DFT results

r²SCAN gives AlMgSr (Pnma) an energy above the ground-state hull of 47 meV per atom, a crystal binding energy relative to isolated atoms of 2.52 eV/atom, a density of states at the Fermi level of 0.75 per eV per atom, a band value of the electronic specific heat coefficient of 5.31 mJ/(mol K²) and a D_calc of 2.66 g/cm3.

r²SCAN gives Ru3Hf2Y (P4/mmm) an energy above the ground-state hull of 0.0 meV per atom, a crystal binding energy relative to isolated atoms of 6.65 eV/atom, a density of states at the Fermi level of 0.29 per eV per atom, a band value of the electronic specific heat coefficient of 4.14 mJ/(mol K²), a D_calc of 11.71 g/cm3 and an E_form (SOC) of -0.703 eV/atom.

r²SCAN gives SnLa2Si (Amm2) an energy above the ground-state hull of 38 meV per atom, a crystal binding energy relative to isolated atoms of 4.77 eV/atom, a density of states at the Fermi level of 0.71 per eV per atom, a band value of the electronic specific heat coefficient of 6.64 mJ/(mol K²), a D_calc of 6.07 g/cm3 and an E_form (SOC) of -0.829 eV/atom.

r2SCAN+DMFT at 600 K with a fixed double counting predicts that Ti2NbSi (P42/n) (double counting: fixed, bands: r2scan, kelvin: 600) has a DMFT magnetic-ion character of the band-edge states (lesser of the two edge values, 0 if there is no gap or a broad band defines it) of 0.00 % and an electronic heat capacity coefficient by DMFT of 7.72 mJ/(mol K²).

r2SCAN+rVV10 gives amorphous Ta-Al-O (cation ratio Ta:Al = 59:41) (remark: a learned potential made the glass) a vibrational entropy at room temperature of 2.15 k_B per atom and a zero-point energy per atom of 78.9 meV per atom.

Experimentally, BaSi2 (Pnma) has a linear thermal expansion coefficient of 8.2 10⁻⁶/K (293 to 923 K). GGA-PBEsol gives EuGe2-type barium silicide (BaSi2) an isotropically averaged linear thermal expansion coefficient (TEC) at room temperature of 10.29 10⁻⁶/K, a Grüneisen γ(300 K) of 1.102, a Cp at room temperature of 69.60 J/(mol K) and an absolute entropy at 298.15 K of 95.67 J/(mol K).

r²SCAN predicts that ScCo5Al4 (P4/mmm) has an energy above the ground-state hull of 43 meV per atom, a crystal binding energy relative to isolated atoms of 4.65 eV/atom, a density of states at the Fermi level of 0.27 per eV per atom, a band value of the electronic specific heat coefficient of 6.5 mJ/(mol K²) and a D_calc of 6.12 g/cm3.

r²SCAN gives Ag2P2O7 (C2/c) an entropy of lattice vibrations at 50 K of 25 J/(mol K), an entropy of lattice vibrations at 100 K of 70 J/(mol K), an entropy of lattice vibrations at 200 K of 151 J/(mol K), an entropy of lattice vibrations at 298 K of 218 J/(mol K), an entropy of lattice vibrations at 600 K of 368 J/(mol K) and an entropy of lattice vibrations at 1000 K of 497 J/(mol K).

r2SCAN, quasi-harmonic to first order, at constant pressure, with the electrons' part, if any gives NbGe2 (P6222) a r2SCAN isobaric heat capacity at room temperature of 72.3 J/(mol K).

r²SCAN predicts that NiMgCa (Pnma) has an energy above the ground-state hull of 67 meV per atom, a crystal binding energy relative to isolated atoms of 2.88 eV/atom, a density of states at the Fermi level of 0.45 per eV per atom, a band value of the electronic specific heat coefficient of 3.15 mJ/(mol K²) and a D_calc of 3.25 g/cm3.

r²SCAN predicts that Al8YLa3 (R3m) has an energy above the ground-state hull of 13 meV per atom, a crystal binding energy relative to isolated atoms of 4.26 eV/atom, a density of states at the Fermi level of 0.67 per eV per atom, a band value of the electronic specific heat coefficient of 19.1 mJ/(mol K²) and a D_calc of 4.57 g/cm3.

r²SCAN gives GaSc2S (Cmcm) an energy above the ground-state hull of 0.0 meV per atom, a crystal binding energy relative to isolated atoms of 4.89 eV/atom, a density of states at the Fermi level of 0.43 per eV per atom, a band value of the electronic specific heat coefficient of 4.04 mJ/(mol K²) and a D_calc of 4.25 g/cm3.